{"formula": "SeBr2", "sg": "Fd-3m", "xc": "r2SCAN+rVV10", "energy above hull [meV/atom]": 233, "cohesive energy [eV/atom]": 1.78, "states at Fermi level [per eV per atom]": 0.14, "unenhanced Sommerfeld coefficient [mJ/(mol K²)]": 0.96, "density [g/cm³]": 1.89}
{"formula": "La3Mg7Cu4", "sg": "C2/m", "xc": "r2SCAN", "energy above hull [meV/atom]": 57, "cohesive energy [eV/atom]": 2.92, "states at Fermi level [per eV per atom]": 0.71, "unenhanced Sommerfeld coefficient [mJ/(mol K²)]": 23.4, "density [g/cm³]": 4.44}
{"formula": "tetragonal CrFe3Pd12", "sg": "P4/mmm", "xc": "r2SCAN", "energy above hull [meV/atom]": 11, "cohesive energy [eV/atom]": 4.32, "states at Fermi level [per eV per atom]": 0.67, "unenhanced Sommerfeld coefficient [mJ/(mol K²)]": 25.1, "density [g/cm³]": 10.72}
{"formula": "rhombohedral Zr4InC2", "sg": "R-3m", "xc": "r2SCAN", "energy above hull [meV/atom]": 37, "cohesive energy [eV/atom]": 6.53, "states at Fermi level [per eV per atom]": 0.31, "unenhanced Sommerfeld coefficient [mJ/(mol K²)]": 5.18, "density [g/cm³]": 6.66}